Computed values

compound; space group; system; functional; result
MgBe2SeS2; No. 9; -; r²SCAN; static dielectric constant 7.5
I4/mmm TiAl3(112) on I4/mcm Ni2B(211); -; -; r²SCAN+rVV10; "work of separation 4.08 J/m²; shortest distance across 2.16 Å; contact potential -1.03 eV"
SrCo(AsO4)(OH); P212121; -; r²SCAN+U; "field gradient Vzz (As) 2.96 ×10²¹ V/m²; field gradient's asymmetry (As) 0.71; quadrupole coupling size (As) 22.2 MHz; highest NQR line (As) 12.0 MHz"
HfZr2Se3Te3; No. 157; -; rVV10; formation energy -1.06 eV per atom
LaNi2SbAs; P4/nmm; 121Sb Mössbauer spectrum; r²SCAN; "isomer shift against InSb (Sb) 2.14 mm/s; quadrupole coupling (Sb) -1.63 mm/s; field gradient Vzz (Sb) 3.71 ×10²¹ V/m²; field gradient's asymmetry (Sb) 0.00"
K2NaLiSSe; No. 25; +1% biaxial strain in the (100) plane; r²SCAN+D3(BJ); "lowest optical phonon at the zone centre (negative if imaginary) 76.67 cm⁻¹; mean electronic relative permittivity 3.466; long-wavelength refractive index (mean over directions) 1.862"
KMoCl6; No. 8; -; r²SCAN+U+rVV10; "quadrupole coupling size (Mo) 5.79 MHz; highest NQR line (Mo) 1.74 MHz"
Pd6Au5Zn; Cmmm; -; r²SCAN; states at the Fermi level 0.30 per eV per atom